ZnHgBi2As2 in Pm by HSE06 hybrid DFT -> unit cell volume (6 atoms) 151.8 Å³
MnInOsO6 in P-421m by r2SCAN meta-GGA -> volume of the conventional unit cell 196.7 Å³, number of atoms in the cell 18
Mg2ZrRu4Ge in P4/mmm by r2SCAN meta-GGA -> cell volume V 119.8 Å³, number of atoms in the cell 8, volume per atom 14.98 Å³
Ba2AlSbO6 in P4/mmm by r2SCAN meta-GGA -> cell volume V (Z = 1) 128.5 Å³, volume per atom 12.85 Å³
AuZn2Ga in P4/mmm by HISS -> cell volume V 63.97 Å³, number of formula units Z 1, volume per atom 15.99 Å³
body-centered tetragonal zinc oxide by PBE+D3(BJ) -> cell volume V (Z = 4) 100.9 Å³, volume per atom 12.62 Å³
CsCl-type YMg by GGA-PBE -> cell volume (Z = 1) 55.00 Å³
AgBiO2 in R-3m by r2SCAN meta-GGA -> volume of the unit cell (hexagonal axes, 12 atoms) 220.5 Å³
BaRa3F8 in Pm-3m by HSE06 hybrid DFT -> unit cell volume 256.3 Å³, number of atoms in the cell 12
Ta3NbO10 in Pm by DFT-LDA -> unit cell volume 189.1 Å³, number of formula units Z 1
hexagonal chromium monohydride in P63/mmc by PBE+U -> unit cell volume 38.96 Å³, number of formula units Z 2
Pb2CdSnTe4 in R-3m by GGA-PBEsol -> unit cell volume (hexagonal axes, 24 atoms) 746.8 Å³
BAlN2 in P-4m2 by SevenNet-l3i5 (machine-learned potential) -> volume of the conventional unit cell (Z = 1) 32.77 Å³
Ba2PbV6O18 in C222 by r2SCAN meta-GGA -> unit-cell volume (Z = 2) 829.8 Å³
Pr2InN in Cmcm by r2SCAN meta-GGA -> volume of the unit cell 376.2 Å³, number of atoms in the cell 16, volume per atom 23.51 Å³
LuSc2Ga2N5 in R-3m by r²SCAN+D3(BJ) -> volume of the conventional unit cell (hexagonal axes, 30 atoms) 325.3 Å³
BaCaTe4 in P4/nbm by PET-MAD-S 1.6 (machine-learned potential) -> conventional cell volume 423.7 Å³, number of formula units Z 2
ilmenite-type zinc metatitanate in R-3 by r2SCAN meta-GGA -> unit cell volume (hexagonal axes) 309.0 Å³, number of atoms in the cell 30
YCuMoWO8 in P1 by r2SCAN meta-GGA -> unit cell volume (12 atoms) 153.2 Å³
galena (lead sulfide) in Fm-3m by GGA-PBE -> cell volume V 216.9 Å³, number of formula units Z 4
Ag2Cu3 in I4/mmm by EAM (force field) -> unit cell volume (10 atoms) 143.7 Å³
GaAlPSb in Pmm2 by r2SCAN meta-GGA -> volume of the conventional unit cell 98.05 Å³, number of formula units Z 1
zinc-blende lithium bromide by PBE+D3(BJ) -> conventional cell volume 196.1 Å³, number of formula units Z 4
silicon diselenide in I-42d by GGA-PBEsol -> cell volume (Z = 4) 304.6 Å³
ZrMoW2N2 in Amm2 by optB86b-vdW -> cell volume 158.3 Å³, number of formula units Z 2
Ba4As2O in I4mm by r2SCAN meta-GGA -> unit cell volume 462.1 Å³, number of formula units Z 2
YScInN3 in Imm2 by r²SCAN+D3(BJ)-ATM -> conventional cell volume (12 atoms) 153.9 Å³
hexagonal tantalum diboride by PET-OMAD-S (machine-learned potential) -> unit-cell volume (Z = 1) 27.10 Å³, volume per atom 9.034 Å³
L12 trinickel silicide by revPBE+D3 -> unit cell volume 40.92 Å³, number of formula units Z 1
Al2CTe in R3m by GGA-PBEsol -> unit cell volume (hexagonal axes) 227.5 Å³, number of atoms in the cell 12
cubic rubidium antimonide by r²SCAN+rVV10 -> unit cell volume (16 atoms) 668.6 Å³
SrIn5Ga2 in Immm by r2SCAN meta-GGA -> conventional cell volume (Z = 2) 418.9 Å³